Calculated properties

Compound, Space group, System, Method, Remark, Result, expt.
tetragonal NaPoS2, #141, -, r2SCAN meta-GGA, -, mean density of states in a window of roughly ±0.4 eV centred on E_F 0.208 states/eV per atom, -
tetragonal Mn6FeRh, #123, (110) slab, r2SCAN meta-GGA, -, specific surface energy 2.03 J m⁻², -
triclinic Mn3Nb(PO4)4, #1, -, r2SCAN+U, -, ΔH_f -2.46 eV atom⁻¹, -
trigonal Ta3ZrVN5, #156, -, DFT (PBEsol), -, lowest zone-centre optic mode frequency (negative when imaginary) 80.21 cm-1; ab-plane electron-phonon resistivity at room temperature 18.63 μΩ·cm; 300 K lattice-scattering resistivity along c 120.4 μΩ·cm; electron-phonon mass enhancement parameter λ 0.226; electron MFP at room temperature 14.59 nm, -
monoclinic ordered NiGe0.5Si0.5, #11, -, r2SCAN meta-GGA, -, Ni 3d electron count per atom (filled states) 8.9; normalized first moment of the occupied Ni 3d projected density of states about E_F -2.82 eV; Ge 4s electron count per atom (filled states) 1.5; normalized first moment of the occupied Ge 4s projected density of states about E_F -9.27 eV; Ge 4p electron count per atom (filled states) 2.9; normalized first moment of the occupied Ge 4p projected density of states about E_F -4.39 eV, -
GeTe(100) (Fm-3m)/Ga2AsP(100) (P-4m2) [zincblende (110)], -, -, r2SCAN+rVV10, -, work of separation (WoS) 0.61 J m⁻²; closest atomic contact across the interface 2.43 angstrom; interfacial dipole -0.47 eV, -
rhombohedral GaGeS, #166, holes, r2SCAN + SOC, "The undoped crystal's own electrons and holes change the coefficient by 10 μV/K or more up to 10¹⁸ per cm³ at 600 K and up to 10¹⁹ at 900 K, and the second set's often at heavier doping and lower temperature too. Those values, of which some even have their sign reversed, hang on the gap, and on giving electrons and holes the same relaxation time. r2SCAN usually makes a gap too narrow. HSE06 gives these bands a gap of 0.67 eV", peak relaxation-time-normalized power factor at room temperature 4.7 ×10¹⁰ W/(m K² s); peak relaxation-time-normalized power factor at 600 K 14 ×10¹⁰ W/(m K² s); peak relaxation-time-normalized power factor at 900 K 23 ×10¹⁰ W/(m K² s), -
double perovskite Sr2YBiO6, -, -, r2SCAN meta-GGA, -, "single-axis rms displacement u_rms (Sr, 298 K) 0.088 angstrom; single-axis rms displacement u_rms (Y, 298 K) 0.064 angstrom; single-axis rms displacement u_rms (Bi, 298 K) 0.056 angstrom; single-axis rms displacement u_rms (O, 298 K) 0.094 angstrom", -
SrNiAuZn, R3m, on the lattice of SrNiCuZn, DFT-LDA, -, mean density of states in a window of roughly ±0.2 eV centred on E_F 0.383 states/eV per atom; mean Fermi velocity ⟨v_F⟩ 5.605 10⁵ m/s, -
Ba2Sr2Bi2S, I4/mmm, holes, r2SCAN + SOC, "The undoped crystal's own electrons and holes change the coefficient by 10 μV/K or more up to 10¹⁸ per cm³ at 600 K and up to 10¹⁹ at 900 K, and the second set's often at heavier doping and lower temperature too. Those values hang on the gap, and on giving electrons and holes the same relaxation time. r2SCAN usually makes a gap too narrow", peak relaxation-time-normalized power factor at room temperature 6.4 ×10¹⁰ W/(m K² s); peak relaxation-time-normalized power factor at 600 K 13 ×10¹⁰ W/(m K² s); peak relaxation-time-normalized power factor at 900 K 18 ×10¹⁰ W/(m K² s), -
Co2GeS4, Fd-3m, at 600 K, r2SCAN meta-GGA, -, median mean free path of heat carriers 5.8 nm; median heat-carrier speed 2.7 km s⁻¹; κ-weighted median phonon relaxation time 2.2 ps, -
CdBeTe2, I-42d, I on Te's site, r2SCAN+rVV10 with HSE06 band edges, -, (+/-) thermodynamic transition level above the valence band edge 2.12 eV; (+/-) thermodynamic transition level below the conduction band edge 0.61 eV, -
trigonal Ti4Nb3Pt2, #164, -, r2SCAN meta-GGA, -, C_abs/V of a small sphere in water (400–700 nm) 10 μm²/μm³; C_abs/V of a small sphere in water (700–1350 nm) 2.4 μm²/μm³, -
hexagonal TbNi4B, #191, -, r2SCAN meta-GGA, -, C_abs/V of a small sphere in water (400–700 nm) 16 μm²/μm³; C_abs/V of a small sphere in water (700–1350 nm) 4.4 μm²/μm³, -
AgZnNi2F8, C2/m, at 600 K, r2SCAN+U, -, lattice thermal conductivity 2.4 W m⁻¹ K⁻¹; isotope-pure lattice thermal conductivity (LTC) 2.4 W m⁻¹ K⁻¹; κ_L at 100 nm grain size 2.2 W m⁻¹ K⁻¹; phononic thermal diffusivity 0.73 mm²/s; ρc_v 3.29 MJ/(m³ K); heat-capacity-weighted anharmonic phonon linewidth as a percentage of frequency 8.0, -
cubic TlLaSe2, #227, temperature: 300, "derived from AMSET without the carriers' screening of phonons (r2SCAN's bands fitted to HSE06's, with spin-orbit coupling), and from the phonons' Boltzmann equation (r2SCAN+rVV10)", -, "figure of merit zT at 600 K and optimal hole doping, with κ_l scaled from its 300 K value 0.51", -
monoclinic SeO3, #14, -, rVV10, -, lowest zone-centre optic mode frequency (negative when imaginary) 44.47 cm-1, -
TlGdSe2, R-3m, at 300 K, r2SCAN+rVV10, -, median mean free path of heat carriers 7.9 nm; median heat-carrier speed 1.5 km s⁻¹; κ-weighted median phonon relaxation time 6.5 ps, -
Ge3Si3C2, Pmm2, at 1.5 GPa, DFT (PBEsol), -, lowest zone-centre optic mode frequency (negative when imaginary) 79.39 cm-1, -
Pd3PtAu2Zn2, I4mm, -, HSE03+SOC, doubtful: it includes the strain energy of another functional's geometry, ΔE_mix vs. P4/mmm Pd2AuZn and P4/mmm Pt2AuZn -1.395 meV atom⁻¹, -
cubic perovskite CsCaF3, -, interstitial fluorine, r2SCAN with HSE06 band edges, -, unpaired-spin count for q = 0 1; unpaired-spin count for q = -1 0.00, -
triclinic C12H21N2NaS, #2, -, r2SCAN+rVV10 shifted to the HSE06 gap, -, long-wavelength refractive index 1.72; high-frequency dielectric constant ε_∞ 2.94; index of refraction n for 589 nm light 1.76; birefringence Δn at long wavelengths 0.252; birefringence Δn at 589 nm 0.303; Abbe value 21, -
C49-TiSi2, -, (021) slab, r2SCAN meta-GGA, -, specific surface energy 1.63 J m⁻², -
BaB2O4(11-20) (R3c)/PbSe(111) (Fm-3m), -, -, r2SCAN+rVV10, -, work of separation (WoS) 0.79 J m⁻²; closest atomic contact across the interface 2.45 angstrom; interfacial dipole -0.88 eV, -
tetragonal MnAl, #123, -2.25% [001] uniaxial strain, DFT-LDA, -, mean density of states in a window of roughly ±0.2 eV centred on E_F 0.728 states/eV per atom; mean Fermi velocity ⟨v_F⟩ 3.781 10⁵ m/s; near-E_F spin polarization -37.17 %; maximum spin magnetic moment on a single atom 1.947 μ_B; strain-induced change in total energy 1.014 meV atom⁻¹; uniaxial stress (tension positive) -0.835 GPa, "unstrained MnAl (τ, P4/mmm): ordered moment 1.94 μB (for Mn)"
tetragonal PrTiGe, #129, -, TASK, -, calculated energy gap 0.00 eV, -
trigonal Cu2ScInO4, #164, temp. 300 K, r2SCAN meta-GGA, -, phonon frequency below which 50% of the heat is carried 59 cm-1; phonon frequency below which 90% of the heat is carried 173 cm-1, -
B2 TiOs, #221, electrons, r2SCAN + SOC, "The undoped crystal's own electrons and holes change the coefficient by 10 μV/K or more up to 10²¹ per cm³ at 300 K, up to 10²¹ at 600 K and up to 10²¹ at 900 K, and the second set's often at heavier doping and lower temperature too. Those values, of which some even have their sign reversed, hang on the overlap, and on giving electrons and holes the same relaxation time. HSE06 gives these bands no gap", absolute Seebeck coefficient S(T = 600 K) at doping level N = 1e+18 cm⁻³ 6 uV/K; absolute Seebeck coefficient S(T = 600 K) at doping level N = 1e+19 cm⁻³ 6 uV/K; absolute Seebeck coefficient S(T = 600 K) at doping level N = 1e+20 cm⁻³ 6 uV/K; absolute Seebeck coefficient S(T = 600 K) at doping level N = 1e+21 cm⁻³ 4 uV/K, -
orthorhombic CrFeIr2, #25, -, PBEsol+DMFT, -, max. long-lived d moment (PM state) 0.458 μ_B; max. instantaneous d moment 2.031 μ_B; quasiparticle mass enhancement 1.385, -
Mg2Ni8ZnAu, P-4m2, -, N12, -, mean density of states in a window of roughly ±0.4 eV centred on E_F 0.921 states/eV per atom, -
o'-P2O5, #62, "fluorine substituting for oxygen, Wyckoff position 4c at (0.14, 0.25, 0.66), growth conditions giving the defect its lowest formation energy", r2SCAN+rVV10 with HSE06 band edges, -, formation energy in the +1 charge state with the Fermi level at the valence band maximum -2.88 eV; formation energy in the 0 charge state with the Fermi level at the valence band maximum 1.78 eV; formation energy in the -1 charge state with the Fermi level at the valence band maximum 6.14 eV, -
orthorhombic ZrNiAs, #62, -, r2SCAN meta-GGA, -, electric field gradient (EFG) V_zz at zirconium nuclei 2.82 ×10²¹ V/m²; Zr-site field-gradient asymmetry parameter 0.55; magnitude of the Zr quadrupole coupling constant 12.0 MHz; highest Zr NQR frequency 3.41 MHz; electric field gradient (EFG) V_zz at nickel nuclei 1.72 ×10²¹ V/m²; Ni-site field-gradient asymmetry parameter 0.27, -